Computed values

[SevenNet-l3i5 (machine-learned potential)] Pb3Zn2S3Se2 (R3m, No. 160): unit cell volume (hexagonal axes) = 909.3 Å³, number of atoms in the cell = 30
[r2SCAN] chalcostibite copper antimony disulfide: unit cell volume (Z = 4) = 335.8 Å³
[r2SCAN] KMoTeO6 (P-31c, No. 163): unit cell volume = 284.4 Å³, number of atoms in the cell = 18
[PET-MAD-S 1.6 (machine-learned potential)] SnSi11 (Pmm2, No. 25): unit cell volume (12 atoms) = 254.4 Å³, volume per atom = 21.20 Å³
[r2SCAN+rVV10] LiBiO2 (P2_1/c, No. 14): unit cell volume = 230.9 Å³, number of atoms in the cell = 16
[r2SCAN] Ca2LuRuO6 (P4/mmm, No. 123): unit cell volume = 133.3 Å³, number of atoms in the cell = 10
[PBEsol] FeCuSbAsO6 (R3, No. 146): unit cell volume (hexagonal axes, 30 atoms) = 350.6 Å³
[PBE] PbHfO2S (P4/mmm, No. 123): unit cell volume = 88.13 Å³, number of formula units Z = 1, volume per atom = 17.63 Å³
[r2SCAN+U] manganese orthotellurate (R-3, No. 148): unit cell volume (hexagonal axes) = 732.6 Å³, number of formula units Z = 6
[PBEsol] LaCeNi2Bi2 (P-4m2, No. 115): unit cell volume = 141.4 Å³, number of formula units Z = 1
[HSE06] anti-ThCr2Si2-type Er2BiO2 (I4/mmm): unit cell volume (10 atoms) = 198.1 Å³
[r2SCAN+rVV10] Sr2GeTe2S2 (P2_1/m, No. 11): unit cell volume (14 atoms) = 402.1 Å³
[PBEsol] ScGaO3 (R32, No. 155): unit cell volume (hexagonal axes, 60 atoms) = 640.8 Å³, volume per atom = 10.68 Å³
[r2SCAN+rVV10] CdInPuBr6 (P-31c, No. 163): unit cell volume (18 atoms) = 630.4 Å³
[SCAN] gallium nitride: unit cell volume (4 atoms) = 45.60 Å³, volume per atom = 11.40 Å³
[SevenNet-l3i5 (machine-learned potential)] HfZrC (P3m1, No. 156): unit cell volume = 52.10 Å³, number of formula units Z = 1